r2SCAN+rVV10 shifted to the HSE06 gap gives C₁₄H₂₁N₃OS [P1̄] a refractive index at 589 nm at 21° to the c axis of 1.65, an index of refraction at 30° to the a-axis for a wavelength of 589 nm of 1.78 and a n (λ = 589 nm, E at 35° to b) of 1.80.

r2SCAN shifted to the HSE06 gap predicts that CaBiTi(PO4)3 [R3c] has a no(589 nm) of 1.92 and a refractive index at 589 nm for light polarized along c of 1.95.